Simulation summary

tetragonal Eu4MnS5 (space group I4) | DFT (PBE) | unit cell volume (20 atoms) 473.4 Å³
Tm2Ni3Ge5 (space group Ibam) | DFT (PBE) | cell volume V 656.0 Å³ | number of atoms in the cell 40 | volume per atom 16.40 Å³